crystal & space group & theory & result \\
\hline
Ag6ZnGa & P4/mmm & PBEsol+D3(BJ) & unit cell volume (8 atoms) 123.8 Å³ \\
Na2Si4O9 & C2/m & DFT-r2SCAN & unit cell volume (Z = 4) 846.6 Å³; volume per atom 14.11 Å³ \\
rhombohedral SbBS & R$\bar{3}$m & rVV10 & unit cell volume (hexagonal axes, Z = 6) 329.9 Å³ \\
trigonal tantalum chromium nitride (Ta$_5$Cr$_5$N$_{12}$) & P321 & DFT-PBEsol & unit cell volume (22 atoms) 215.9 Å³ \\